Simulation summary

HfNb2O4 (space group I41/amd), in the unit cell of HfV2O4 | r²SCAN | lowest optical phonon at the zone centre (negative if imaginary) -247.4 cm⁻¹
K2CeYS4 (space group P2/m) | r2SCAN+rVV10 shifted to the HSE06 gap | refractive index at 589 nm (perpendicular to the ab plane) 1.99 | refractive index at 589 nm (along b) 2.09 | refractive index at 589 nm (along a) 2.09
NaCaFe2Si4O12 (space group P1) | r2SCAN+U | electrons per atom (filled shells, Fe 3d) 5.9 | band centre from the valence band top (filled shells, Fe 3d) -5.42 eV | electrons per atom (filled shells, Si 3p) 0.9 | band centre from the valence band top (filled shells, Si 3p) -6.78 eV | electrons per atom (filled shells, O 2p) 5.2 | band centre from the valence band top (filled shells, O 2p) -4.98 eV
Ga6Se5S (space group P3m1) | r2SCAN+D3(BJ) | lowest optical phonon at the zone centre (negative if imaginary) 15.67 cm⁻¹